DFT results

We ran r2SCAN on monoclinic Ni$_{3}$GeP$_{2}$ (Cc, #9) and found that its magnetic moment is 0.00 μB per formula unit. When triclinic HfTe$_{8}$Cl$_{6}$ (P-1, #2) is calculated with r2SCAN+rVV10, the magnetic moment is 0.00 μB per formula unit. When trigonal Zn$_{2}$LiCsSb$_{2}$ (P-3m1, #164) is calculated with r2SCAN, the magnetic moment is 0.00 μB per formula unit. When monoclinic YLiNa$_{2}$H$_{6}$ (P2$_{1}$/c, #14) is calculated with r2SCAN, the magnetic moment is 0.00 μB per formula unit. We ran r2SCAN on tetragonal Co$_{3}$Mn (P4/mmm, #123) and found that its magnetic moment is 9.0 μB per formula unit. When monoclinic ZrTeSe$_{2}$ (Pm, #6) is calculated with r2SCAN+rVV10, the magnetic moment is 0.00 μB per formula unit. When cubic Mn$_{2}$GeN$_{4}$ (Fd-3m, #227) is calculated with r2SCAN, the magnetic moment is 0.00 μB per formula unit. When In3Te4Br (Cc) is calculated with r2SCAN+rVV10, the magnetic moment is 0.00 μB per formula unit. When rhombohedral WSm$_{6}$O$_{12}$ (R-3, #148) is calculated with HSE06 (remark: 4f moments left out), the magnetic moment is 0.00 μB per formula unit. We ran PBE on orthorhombic NiMo$_{3}$B$_{3}$ (Cmcm, #63) and found that its magnetic moment is 0.00 μB per formula unit. We ran r2SCAN on rhombohedral Al$_{4}$Co$_{5}$Fe (R-3m, #166) and found that its magnetic moment is 0.00 μB per formula unit. We ran MS-B86bl on RbOsF6 (R-3m) (remark: other calculations of this phase find no net moment) and found that its magnetic moment is 3.00 μB per formula unit. We ran r2SCAN on monoclinic In$_{2}$NiO$_{4}$ (C2, #5) and found that its magnetic moment is 0.00 μB per formula unit. We ran r2SCAN on rhombohedral Al$_{3}$Ni$_{4}$Ge (R3, #146) and found that its magnetic moment is 0.00 μB per formula unit. When orthorhombic DySI (Pmmn, #59) is calculated with HISS (remark: not the ground state), the magnetic moment is 5.00 μB per formula unit. When orthorhombic Bi$_{3}$SmO$_{4}$Cl$_{4}$ (Pmm2, #25) is calculated with HSE06 (remark: 4f moments left out), the magnetic moment is 0.00 μB per formula unit.